DFT results

formula	space group	functional	result
GaAl6Sb4As3	R3m	SevenNet-0 (machine-learned potential)	shear modulus (Hill average) 20.79 GPa; Young's modulus (Hill average) 55.11 GPa; elastic constant C11 81.31 GPa; elastic constant C12 38.07 GPa; elastic constant C13 35.85 GPa; elastic constant C33 92.33 GPa
TaNb2W5	Cmmm	PET-MAD-S 1.6 (machine-learned potential)	shear modulus (Hill average) 83.02 GPa; Young's modulus (Hill average) 217.1 GPa; highest zone-centre vibration of the computed cell 232.6 cm⁻¹; energy relative to the I4/mmm order -3.459 meV/atom; Poisson's ratio (Hill average) 0.308; longitudinal speed of sound in a polycrystal 4.323 km/s
Sr2Zn4GeSi3	P-4m2	PET-MAD-S 1.6 (machine-learned potential)	shear modulus (Hill average) 34.59 GPa; Young's modulus (Hill average) 88.03 GPa; elastic constant C11 101.2 GPa; elastic constant C12 44.35 GPa; elastic constant C13 41.25 GPa; elastic constant C33 125.6 GPa
BaLaNi2Sb2	P-3m1	SevenNet-l3i5 (machine-learned potential)	shear modulus (Hill average) 21.71 GPa; Young's modulus (Hill average) 58.34 GPa; elastic constant C11 108.8 GPa; elastic constant C12 69.36 GPa; elastic constant C13 37.43 GPa; elastic constant C33 76.20 GPa